crystal & space group & theory & maximum polar-mode LO frequency ω$_{LO}$ [cm^-1] \\
\hline
orthorhombic MnCaBaSe$_{3}$ & Cmcm & r2SCAN+rVV10 and HSE06 & 265 \\
tetragonal VNbO$_{4}$ & I4$_{1}$md & PBEsol+U & 749 \\